Calculated properties

We ran DFT (PBEsol) on cubic diamond (C) (under biaxial strain of -3% in the (110) plane) and found that its low-frequency dielectric constant is 6. In the lab, unstrained C (diamond, Fd-3m) shows a static permittivity of 5.5.
We ran r2SCAN meta-GGA on La2MgSnO6 (P21/c) and found that its K$_0$ is 148 GPa.